Calculated properties

According to DFT (r2SCAN), Th<sub>2</sub>AsO<sub>3</sub> (I4/mmm, tetragonal) has a total spin moment of 0.00 μB/formula unit.
According to r2SCAN+rVV10, KNa<sub>2</sub>PO<sub>4</sub> (P-1, triclinic) has a total spin moment of 0.00 μB/formula unit.
According to r2SCAN+U, LiNi<sub>2</sub>MnO<sub>4</sub> (Cmmm, orthorhombic) has a total spin moment of 0.00 μB/formula unit.
At the DFT-PBEsol level, RbVF<sub>3</sub> (Pm-3m, cubic) shows a total spin moment of 0.00 μB/formula unit.
At the r2SCAN+rVV10 level, SrMgSn2O6 (P42/nmc) shows a total spin moment of 0.00 μB/formula unit.
At the DFT-PBE level, LiSr<sub>2</sub>IO<sub>6</sub> (Fm-3m, cubic) shows a total spin moment of 0.00 μB/formula unit.
According to rVV10, TiReSSe3 (P3m1) (remark: another spin order may be lower) has a total spin moment of 0.56 μB/formula unit.
At the r2SCAN+U level, CaPbCoF<sub>6</sub> (P-31c, trigonal) shows a total spin moment of 0.00 μB/formula unit.